DFT results

[PET-MAD-S 1.6 (machine-learned potential)] ZrTe (zirconium monotelluride) (P-6m2, #187): cell volume V = 48.76 Å³, number of formula units Z = 1
[r²SCAN+rVV10] PtAgSe2 (R3m, #160): cell volume (hexagonal axes) = 257.6 Å³, number of atoms in the cell = 12
[PBE] LiCuH2 (I-42d): cell volume V (Z = 4) = 137.8 Å³
[r²SCAN+rVV10] C16H22Br6F2N2Si (P-1, #2): conventional cell volume = 573.1 Å³, number of atoms in the cell = 49
[PBEsol] Hg2Zn4S5Se (R3m): unit cell volume (hexagonal axes) = 779.4 Å³, number of atoms in the cell = 36, volume per atom = 21.65 Å³
[HSE06] Mo7Si16AsO48 (P1, #1): unit-cell volume = 866.9 Å³, number of atoms in the cell = 72
[r²SCAN+rVV10] ZnIrFeTa (F-43m, #216): unit-cell volume = 219.2 Å³, number of atoms in the cell = 16, volume per atom = 13.70 Å³
[LDA] beta-lead dioxide: volume of the unit cell = 81.74 Å³, number of formula units Z = 2
[r2SCAN] Y2TiN2 (P21/m): unit cell volume = 158.1 Å³, number of atoms in the cell = 10, volume per atom = 15.81 Å³
[r2SCAN] ReAgN2 (P63/mmc, #194): volume of the conventional unit cell = 93.92 Å³, number of formula units Z = 2, volume per atom = 11.74 Å³
[r2SCAN] AgAu2PSe4 (I-42m): unit cell volume = 394.9 Å³, number of formula units Z = 2, volume per atom = 24.68 Å³
[PET-MAD-S 1.6 (machine-learned potential)] RuOs3Te4Se4 (C2/m): unit cell volume (Z = 2) = 509.4 Å³
[r²SCAN, at 300 K with vibrations] zinc-blende gallium arsenide: unit-cell volume = 183.2 Å³, number of atoms in the cell = 8
[PBEsol] KInSe2 (I-42d): unit-cell volume = 520.6 Å³, number of formula units Z = 4
[vdW-DF3-opt2] Ca2ZnNSb (P4/mmm): cell volume = 98.76 Å³, number of atoms in the cell = 5
[HSEsol] olivine-type Cd2GeO4 (Pnma): conventional cell volume (28 atoms) = 374.6 Å³
[r2SCAN] GdGa (Cmcm): volume of the conventional unit cell (Z = 4) = 195.4 Å³
[SevenNet-0 (machine-learned potential)] Mn2IrRh2PtGa2 (P-4m2): volume of the unit cell = 113.9 Å³, number of atoms in the cell = 8, volume per atom = 14.23 Å³
[TPSS] LiGaO2 (lithium gallate) (I41/amd, #141): unit cell volume = 140.8 Å³, number of atoms in the cell = 16
[PET-OMat-S (machine-learned potential)] TaZrY2As2 (Immm, #71): unit cell volume = 256.5 Å³, number of atoms in the cell = 12
[AM05] ordered PdGe0.25Si0.75 (Cmc21, #36): volume of the conventional unit cell = 472.9 Å³, number of atoms in the cell = 32
[r2SCAN] Cr3Ta2B4 (C2/m, #12): unit cell volume = 182.9 Å³, number of atoms in the cell = 18
[PBEsol] Co3Mn (Pm-3m, #221) (remark: not the ground state; doubtful): unit cell volume = 39.76 Å³, number of atoms in the cell = 4
[SevenNet-0 (machine-learned potential)] ZrHf3O8 (P-4m2, #115): cell volume V = 136.6 Å³, number of formula units Z = 1